Computed values

Q: What does r2SCAN+rVV10 give for amorphous Si77B23 oxide (remark: a learned potential made the glass)?
A: The ion-clamped dielectric constant is 2.15 and the total static dielectric constant is 3.70.

Q: What does r2SCAN+rVV10 give for Al<sub>2</sub>O<sub>3</sub>-ZrO<sub>2</sub>-Nb<sub>2</sub>O<sub>5</sub> glass (46.2 mol% Al<sub>2</sub>O<sub>3</sub> and 5.3 mol% Nb<sub>2</sub>O<sub>5</sub>, balance ZrO<sub>2</sub>) (remark: a learned potential made the glass)?
A: The ion-clamped dielectric constant is 3.68 and the total static dielectric constant is 14.5.